First-principles data

[PET-MAD-S 1.6 (machine-learned potential)] CdRhPdZn intermetallic (F4̄3m), in the MgRhPdZn lattice: wavenumber of the lowest-lying optical phonon at the Brillouin zone centre (negative if imaginary) = 174.8 cm⁻¹